Simulation summary

compound, functional, remark, result
Pd(111) bonded to KBr(001) (rock salt structure), r²SCAN+rVV10, this method failed a lab check: a work of adhesion's change between two substrates, work of separation 0.64 J m⁻²; W_adh (upper limit 2 × metal surface energy) 0.64 J m⁻²; wetting angle 131 deg
LaRu2(100) [Fd-3m]/In(110) [I4/mmm] stack, r²SCAN+rVV10, -, work of separation 2.46 J m⁻²; minimum interfacial distance 2.71 Å; Φ(LaRu2) − Φ(In) -0.29 eV
Yb(111) [Fm-3m]/HfS2(0001) [P-3m1] stack, r²SCAN+rVV10, this method failed a lab check: work of separation, work of separation 2.55 J m⁻²
I4/mmm WSi2(101) on P-3m1 BaMg2Sb2(0001), r²SCAN+rVV10, this method failed a lab check: work of separation, work of separation 1.43 J m⁻²
Pa-3 ZnSe2(100) on P-4m2 CdZnTe2(001) [zincblende (100)], r²SCAN+rVV10, -, work of separation 0.50 J m⁻²; minimum interfacial distance 2.57 Å; interfacial dipole shift -0.10 eV
Os(0001) bonded to VC(110) (rock salt structure), r²SCAN+rVV10, -, work of separation 5.41 J m⁻²; W_adh (upper limit 2 × metal surface energy) 5.41 J m⁻²; wetting angle 61.1 deg; film–substrate separation 1.37 Å
TiN(001) bonded to KBr(110) (rock salt structure), r²SCAN+rVV10, this method failed a lab check: a work of adhesion's change between two substrates, work of separation 0.36 J m⁻²; W_adh (upper limit 2 × metal surface energy) 0.36 J m⁻²; wetting angle 143 deg
WN(10-10) [P-6m2]/TaN(100) [Fm-3m] stack, r²SCAN+rVV10, -, work of separation 2.63 J m⁻²; minimum interfacial distance 2.16 Å; Φ(WN) − Φ(TaN) 1.97 eV
I41/amd Sn(110) on Fm-3m Pt(111), r²SCAN+rVV10, -, work of separation 3.18 J m⁻²; minimum interfacial distance 2.57 Å; Φ(Sn) − Φ(Pt) -1.31 eV
ZnF2(110) [P42/mnm]/ZrSiO4(100) [I41/amd] stack, r²SCAN+rVV10, -, work of separation 0.83 J m⁻²; minimum interfacial distance 2.09 Å; interfacial dipole shift 1.26 eV
NbBO4(100) [I41/amd]/AlNbO4(001) [C2/m] stack, r²SCAN+rVV10, -, work of separation 1.14 J m⁻²; minimum interfacial distance 1.85 Å; interfacial dipole shift 0.867 eV
Fm-3m Th(111) on Pnma MoO3(100), r²SCAN+rVV10, this method failed a lab check: work of separation, work of separation 4.72 J m⁻²